First-principles data

K₂CuPd₃F₁₂ (potassium copper palladium fluoride) (No. 12) | r2SCAN+U | main component V_zz of the EFG tensor at K: -0.65 ×10²¹ V/m² | asymmetry parameter η of the K EFG tensor: 0.82 | K quadrupolar coupling magnitude: 0.953 MHz | highest zero-field quadrupole resonance frequency of the K nuclei: 0.527 MHz | main component V_zz of the EFG tensor at Cu: -18.5 ×10²¹ V/m² | asymmetry parameter η of the Cu EFG tensor: 0.04